r2SCAN+D3(BJ) run on PoCl (C2/m, No. 12), biaxially strained by +0.75% in the (001) plane finished: maximum first-shell bond length around polonium = 3.691 Å, perpendicular strain ε_⊥ along the (001) normal = -0.418 %